Within DFT (r2SCAN), LaNi2SbP (space group P4/nmm) is found to have a total DOS at the Fermi energy calculated with SOC of 0.40 per eV per atom.
Within DFT (r2SCAN), TiPd2Pt5 (space group Pbam) is found to have a Ti-3d N(EF) per eV per Ti atom of 0.29, a Pd-4d N(EF) per eV per Pd atom of 0.86 and a Pt-5d N(EF) per eV per Pt atom of 0.80.
NaAu(CN3S2)2·3H2O (space group P-1) was studied in hybrid DFT (HSE06), where its calculated band gap equals 2.82 eV.
stannite copper manganese tin selenide (space group I-42m) (ε_biax = +2% in the (001) plane) was studied in DFT (r2SCAN), where its minimum optical phonon frequency ω_min at the Γ point (imaginary modes negative) equals 55.32 1/cm.
Within DFT (r2SCAN), Zr5Ru4Au (space group P4/mmm) is found to have a maximum ρλ over the transport axes of 39.4 ×10⁻¹⁶ Ω m².
Within hybrid DFT (HSE06), Mn on Zr's site in amorphous Zr2Al2O7 (remark: this method missed its lab check; a learned potential made the glass; often inside a band) is found to have a trap level σ over sites (vertical transition -1 → 0, energies from Ev) of 0.41 eV.
V_O× in Sc2(SeO3)(SeO4)(TeO3) (space group P21/c) was studied in r²SCAN+rVV10, where its net magnetic moment of the vacancy supercell relative to the pristine supercell equals 0.00 μ_B.
Within DD-RSH-CAM, V_S in BiInS3 (space group Pnma) (Wyckoff 4c, x = 0.5, y = 0.25, z = 0.12) (remark: further charges may be stable) is found to have an ε(2+/0) − Ev of 1.98 eV and an Ec − ε(2+/0) of 0.30 eV.